At the r2SCAN+rVV10 level, Y2CTe [R-3m, rhombohedral] shows a unit cell volume (hexagonal axes) of 266.8 Å³, a number of formula units Z of 3 and a volume per atom of 22.23 Å³.
According to HSE06+D3, rhombohedral BiAlO3 [R3c, rhombohedral] has a volume of the conventional unit cell (hexagonal axes, 30 atoms) of 320.7 Å³.
According to r2SCAN+rVV10, K2TaNiAs2 [P-4m2, tetragonal] has a volume of the unit cell (6 atoms) of 171.8 Å³.
According to PET-OMat-S (machine-learned potential), AgHf2Sb3 [P-4m2] has a volume of the unit cell of 138.0 Å³, a number of formula units Z of 1 and a volume per atom of 22.99 Å³.
According to PET-OMat-S (machine-learned potential), Ba2PtPd [P21/m] has a unit cell volume of 249.2 Å³ and a number of atoms in the cell of 8.
At the PET-OMAD-S (machine-learned potential) level, Nb6C3N2 [C2/m] shows a volume of the unit cell of 257.4 Å³ and a number of atoms in the cell of 22.
According to r2SCAN+D4, Li3Ag14HBr18 [P31m, trigonal] has a unit cell volume (Z = 1) of 976.0 Å³ and a volume per atom of 27.11 Å³.
According to DFT-PBEsol, MgYPd2 [P4/mmm, tetragonal] has a unit cell volume of 73.00 Å³ and a number of formula units Z of 1.